formula & space group & theory & result \\
\hline
NaCu₄S₄ & P-3m1 & r2SCAN+rVV10, from the optical spectrum & Drude plasma frequency 2.89 eV \\
FeScF₆ & R-3 & DFT-r2SCAN & K0 16 GPa \\